Calculated properties

CuAu-ordered Ga2AsP in P-4m2, holes by PBEsol on HSE06 bands + SOC → conductivity effective mass along a at 300 K 0.43 mₑ, inertial (conductivity) effective mass parallel to c at 300 K 0.46 mₑ